TiNbWAl (space group P4mm, no. 99)
functional: PET-OMat-S (machine-learned potential)
volume of the conventional unit cell: 66.76 Å³
number of formula units Z: 1
volume per atom: 16.69 Å³

Sn3SiGe2 (space group Imm2, no. 44)
functional: DFT (PBEsol)
volume of the conventional unit cell (Z = 2): 335.2 Å³

AlPO4 (space group Cmcm, no. 63)
functional: r2SCAN meta-GGA
volume of the conventional unit cell (24 atoms): 230.7 Å³

stannite-type Cu2CoGeSe4
functional: SOGGA
remark: not the ground state
volume of the conventional unit cell: 325.2 Å³
number of formula units Z: 2

PdPt2Cu (space group P4/mmm, no. 123)
functional: optPBE-vdW
volume of the conventional unit cell: 59.62 Å³
number of atoms in the cell: 4
volume per atom: 14.90 Å³

In2Al2P3As (space group Cm)
functional: GFN1-xTB (tight binding)
volume of the conventional unit cell: 384.5 Å³
number of atoms in the cell: 16

SbS2 (space group C2/c)
functional: DFT (PBEsol)
volume of the conventional unit cell (24 atoms): 555.9 Å³

ScRuSb (space group Pnma, no. 62)
functional: DFT (PBE)
volume of the conventional unit cell: 232.6 Å³
number of formula units Z: 4

TaRu2 (space group P-6m2)
functional: r2SCAN meta-GGA
volume of the conventional unit cell: 89.94 Å³
number of atoms in the cell: 6

Mg4TiSiO8 (space group P3m1, no. 156)
functional: r2SCAN meta-GGA
volume of the conventional unit cell: 151.6 Å³
number of atoms in the cell: 14
volume per atom: 10.83 Å³

Ta2NbSi6 (space group C222, no. 21)
functional: revTPSS
volume of the conventional unit cell: 257.8 Å³
number of atoms in the cell: 18

InGeGaTe3 (space group C2)
functional: r2SCAN meta-GGA
volume of the conventional unit cell (12 atoms): 328.6 Å³
volume per atom: 27.38 Å³

B1 YAs
functional: DFT (PBEsol)
volume of the conventional unit cell (Z = 4): 189.7 Å³

K2Th5Si12 (space group Immm, no. 71)
functional: DFT (PBE)
volume of the conventional unit cell: 858.0 Å³
number of atoms in the cell: 38

Cs2Ru8Ir4Al7Ge3Si2 (space group I4/mmm)
functional: r²SCAN+rVV10
volume of the conventional unit cell (52 atoms): 840.3 Å³

Sr2Au3Hg (space group Cm, no. 8)
functional: r²SCAN+rVV10
volume of the conventional unit cell (Z = 2): 298.9 Å³

AgCu2Ni (space group F-43m, no. 216)
functional: DFT (PBE)
volume of the conventional unit cell: 211.0 Å³
number of atoms in the cell: 16

La2NBr (space group P63/mmc)
functional: r2SCAN meta-GGA
volume of the conventional unit cell (8 atoms): 188.2 Å³

Y2Mn2Te5 (space group P-4m2, no. 115)
functional: r²SCAN+rVV10
volume of the conventional unit cell: 2389 Å³
number of atoms in the cell: 72
volume per atom: 33.18 Å³

ordered GaP0.5Sb0.5 (space group C2, no. 5)
functional: PET-OMAD-S (machine-learned potential)
volume of the conventional unit cell (8 atoms): 192.1 Å³

RbK7O4 (space group Imm2, no. 44)
functional: MACE-MPA-0 (machine-learned potential)
volume of the conventional unit cell: 657.6 Å³
number of formula units Z: 2

MgSn2O5 (space group Cmcm, no. 63)
functional: r²SCAN+rVV10
volume of the conventional unit cell: 412.5 Å³
number of formula units Z: 4

PbVO2(SeO3)F (space group Pbca, no. 61)
functional: HSE06 hybrid DFT
volume of the conventional unit cell (72 atoms): 1075 Å³

Ti5TaN6 (space group P-3m1, no. 164)
functional: GFN1-xTB (tight binding)
volume of the conventional unit cell (12 atoms): 103.8 Å³

YNiSb (space group F-43m)
functional: r2SCAN meta-GGA
volume of the conventional unit cell: 253.1 Å³
number of formula units Z: 4

BaTiWO6 (space group Pmc2_1, no. 26)
functional: r²SCAN+rVV10
volume of the conventional unit cell: 235.3 Å³
number of formula units Z: 2
volume per atom: 13.07 Å³

KCu4S3 (space group Cmcm)
functional: DFT (PBE)
volume of the conventional unit cell: 623.7 Å³
number of atoms in the cell: 32

NbRe2B6 (space group Cmcm)
functional: r2SCAN meta-GGA
volume of the conventional unit cell (36 atoms): 340.9 Å³
volume per atom: 9.470 Å³

Co3NiH2 (space group P4/mmm, no. 123)
functional: r²SCAN+rVV10
volume of the conventional unit cell (6 atoms): 46.56 Å³

NiCoMoS4 (space group Pmm2, no. 25)
functional: r²SCAN+rVV10
volume of the conventional unit cell: 439.9 Å³
number of atoms in the cell: 28

TiNbRu2 (space group P4/mmm, no. 123)
functional: DFT (PBE)
volume of the conventional unit cell (Z = 1): 61.32 Å³

TeO3 (space group P-1, no. 2)
functional: r2SCAN meta-GGA
volume of the conventional unit cell (Z = 4): 234.6 Å³